Computed values

PBEsol run on MgZnO2 in P4/mmm finished: cell volume = 38.25 Å³, number of formula units Z = 1
SevenNet-0 (machine-learned potential) run on O3 Pb1 Rb2 in Cmcm finished: cell volume = 514.4 Å³, number of formula units Z = 4
PET-OMat-S (machine-learned potential) run on Ta1 W5 in P2/m finished: cell volume = 98.68 Å³, number of formula units Z = 1
r²SCAN+rVV10 run on lithium aluminum ditelluride in Pnma finished: cell volume = 970.9 Å³, number of formula units Z = 8